DFT results

CaAuSn2 (Cmcm, orthorhombic) / r2SCAN meta-GGA (remark: elastically unstable) / elastic stiffness C11 119 GPa / elastic stiffness C12 30.1 GPa / elastic stiffness C13 60.7 GPa / elastic stiffness C22 77.4 GPa / elastic stiffness C23 41.7 GPa / elastic stiffness C33 81.3 GPa
Sc3Zr2NbN6 (C2/m, monoclinic) / r2SCAN meta-GGA / elastic stiffness C46 20.7 GPa
La3PO3 (C2/m, monoclinic) / r2SCAN meta-GGA / elastic stiffness C46 1.5 GPa
TiCo2Ir (P4/mmm, tetragonal) / r2SCAN meta-GGA / elastic stiffness C11 291 GPa / elastic stiffness C12 230 GPa / elastic stiffness C13 161 GPa / elastic stiffness C33 262 GPa / elastic stiffness C44 150 GPa / elastic stiffness C66 148 GPa